Simulation summary

At the r²SCAN+rVV10 level, an O atom occupying a S lattice site in Ni₅GeS₂ in I4/mmm (1 in 8) (remark: doubtful: the cells may be in different spin or electronic states, so their differences needn't come from the stated change) shows a density of states within about 0.4 eV of the Fermi energy of 0.502 states/eV per atom and a total spin moment per cell of 5.717 μB.

According to r²SCAN with spin–orbit coupling, mobile electrons in barium yttrium oxide in Pnma has a S at carrier concentration 1e+18 cm⁻³ and T = 900 K of -600 uV/K, a S at carrier concentration 1e+19 cm⁻³ and T = 900 K of -402 uV/K, a S at carrier concentration 1e+20 cm⁻³ and T = 900 K of -212 uV/K and a S at carrier concentration 1e+21 cm⁻³ and T = 900 K of -63 uV/K.

At the r²SCAN+rVV10 level, Sr₃BiN in P6₃/mmc shows a √⟨u²⟩ per Cartesian component for Sr at 0 K of 0.045 Å, a √⟨u²⟩ per Cartesian component for Bi at 0 K of 0.039 Å and a √⟨u²⟩ per Cartesian component for N at 0 K of 0.061 Å.

At the DFT (r2SCAN) level, Al₃B₂ in Pmmm (no spin) shows a ΔEf of 0.09 eV per atom.

At the DFT (r2SCAN) level, ScMoB₃ in Cmcm shows a ΔEf of -0.76 eV per atom.

According to r²SCAN+rVV10, BaCoGa in P4/nmm has a V/N of 28.7 Å^3/atom.

According to DFT (r2SCAN), Ba₄Ir₃NbO₁₂ in R-3m has a highest polar longitudinal optical phonon frequency of 723 1/cm.

At the DFT (r2SCAN) level, Sr4Sn4O11 in P1 shows a low-frequency dielectric constant of 23.2.

According to r²SCAN+D3(BJ), a neutral Ru vacancy (8-fold site) in Ru₃Ir₂Cu₂Al₃ in P-1 (30-atom cell, from the pure elements) (remark: doubtful: it includes the strain energy of another functional's geometry) has a defect formation energy of 1.18 eV.

At the r²SCAN+rVV10 level, CrPSe₄ in C2/m shows a V/N of 21.4 Å^3/atom.

According to DFT (r2SCAN), Sc₆Ge₂SbSe₃ in C2/m has a ΔEf of -1.45 eV per atom.

At the r²SCAN with HSE06 band edges level, interstitial Al in ScAlN2 in Pmc21 (remark: further charges may be stable) shows a N_unpaired (q = +3) of 0.00 and a N_unpaired (q = +2) of 1.

According to DFT (r2SCAN), HfTiZnC in R3m has a DOS at the Fermi level (SOC included) of 0.51 per eV per atom and a SOC-corrected cohesive energy of 5.56 eV per atom.

According to DFT (r2SCAN), Mn₂Ni₄Zn₃ in P-3m1 has a wavelength at the reflectance minimum of 420 nm and a R_min at the reflectivity dip of 45 %.

At the HSE06 with spin–orbit coupling level, the Ge₀.₉₃₇₅Sn₀.₀₆₂₅–Al₀.₄₃₇₅Ga₀.₅₆₂₅As heterointerface, coherently strained to (110)-oriented GaAs (remark: this method failed a lab check: barrier for electrons) shows an electron barrier from the first layer into the second layer of 0.418 eV.

According to DFT (r2SCAN), Fe₈Ge₂B₃ in Pmmn has a Fe 3d partial density of states at the Fermi level per eV per Fe atom of 0.60, a Ge 4s partial density of states at the Fermi level per eV per Ge atom of 0.025, a Ge 4p partial density of states at the Fermi level per eV per Ge atom of 0.21 and a B 2p partial density of states at the Fermi level per eV per B atom of 0.13.

At the DFT (r2SCAN) level, neutral Ge on the Zn site (4-fold site) in Zn₂GeSiN₄ in Pm (32-atom cell) shows an average displacement of first-nearest-neighbor atoms away from the defect site of 0.103 Å and a max. displacement of host atoms of 0.446 Å.

According to r²SCAN with HSE06 band edges, a crystalline TaAlN₂ gate electrode on amorphous HfO₂, with 7 interfacial O atoms per nm² (remark: a learned potential made the glass; doubtful) has a barrier height ΦBp of 3.744 eV.

According to DFT (r2SCAN), rubidium difluoroiodate in Pca2₁ has an E_nonpolar − E_polar of 98.0 meV per atom.

At the PBEsol+SOC level, MnFe2Pb3 in Cmmm shows a net magnetic moment μ of 1.31 Bohr magnetons per atom.

According to DFT-LDA, ScTiAg₄ in P4/mmm (on the lattice of ScTiCu4) has a net magnetic moment μ of 0.05 Bohr magnetons per atom.

At the r²SCAN+U level, NaMgMoF6 in P-31c shows a principal component of the electric field gradient at the fluorine site of 6.74 ×10²¹ V/m² and a F quadrupolar asymmetry parameter ηQ of 0.76.

According to r²SCAN with spin–orbit coupling, Sr₃Mn₂TiO₉ in P-3m1 has a magnetocrystalline anisotropy constant of -0.026 MJ/m³ and a magnetocrystalline anisotropy energy of -0.013 meV per magnetic atom.

At the DFT (r2SCAN) level, Pb₄GeS₃Se₂ in I4mm shows a mass per unit volume of 7.095 g/cm3, a ⟨dNN⟩ of 2.781 Å, a lattice parameter a of 4.214 Å, a cell parameter along the c axis of 30.46 Å and a ⟨dNN⟩ (Ge site, 6-fold coordination) of 2.975 Å.

At the r²SCAN+rVV10 with HSE06 band edges level, Mg on In's site in luzonite-type In3GaAs4 in P-43m shows a (0/−) CTL above the VBM of 0.03 eV and a (0/−) CTL below the CBM of 0.55 eV.

At the DFT (r2SCAN) level, amorphous nickel-copper-silicon-phosphorus (45 at.% Ni, 14 at.% Cu, 18 at.% Si and 23 at.% P) (remark: a learned potential made the glass; not converged) shows a Seebeck coefficient (300 K) of -0.4 uV/K.

At the DFT (r2SCAN) level, Hf3Au2Zn4 in C2/m shows a mean atoms-in-molecules (AIM) basin volume for Hf of 14.9 Å3, a mean atoms-in-molecules (AIM) basin volume for Au of 23.7 Å3 and a mean atoms-in-molecules (AIM) basin volume for Zn of 15.4 Å3.

According to r²SCAN+rVV10, Ac6MnSi2S14 in P3 has an effective density of states for holes at T = 300 K of 3.7e+20 cm⁻³, a separation of the two highest valence bands in the VBM spin channel of 0.00 eV and an energy distance to the opposite-spin VBM of 0.54 eV.

At the DFT (r2SCAN) level, Sc₂SO₆ in P2₁2₁2₁ shows a lattice contribution to the thermal conductivity at 300 K, maximized over direction (Boltzmann equation, r2SCAN functional) of 5.51 W m-1 K-1.

According to PBEsol+U, ilmenite-type MnGeO3 in R-3 has a highest polar longitudinal optical phonon frequency of 677 1/cm.

At the DFT (r2SCAN) level, a (10-17)-oriented NdPaC₂ surface in R-3m shows a γ_surf of 1.26 J/m2.

At the DFT (PBEsol) level, GaAlB₂As₄ in Cm shows a frequency of the lowest Γ-point optical mode (negative values denote imaginary frequencies) of 67.78 1/cm.